MgZnO2 [P3m1] | PBE | volume of the conventional unit cell: 49.11 Å³ | number of formula units Z: 1
Hf5ZrCoIn2 [Amm2] | PBEsol | volume of the conventional unit cell: 364.0 Å³ | number of formula units Z: 2
AlFe14Mn [Cmmm] | r2SCAN | cell volume V (Z = 2): 382.4 Å³
Cd3S3SeZn [Ima2] | PBEsol | unit cell volume: 768.5 Å³ | number of formula units Z: 4 | volume per atom: 24.02 Å³
AlNaSe2 [I-42d] | LDA | unit cell volume: 399.6 Å³ | number of formula units Z: 4
AgMoRu [I4mm] | LDA | unit cell volume (6 atoms): 89.57 Å³ | volume per atom: 14.93 Å³
Pt2PdNi4 [R3m] | PET-OMat-S (machine-learned potential) | unit cell volume (hexagonal axes, 21 atoms): 275.3 Å³
HfTi2Se6 [C2/m] | SevenNet-l3i5 (machine-learned potential) | cell volume V (Z = 2): 439.6 Å³